MACE-MPA-0 (machine-learned potential) predicts that Ta₂CS (space group Amm2, #38) has a cell volume V of 343.2 Å³, a number of atoms in the cell of 24 and a volume per atom of 14.30 Å³.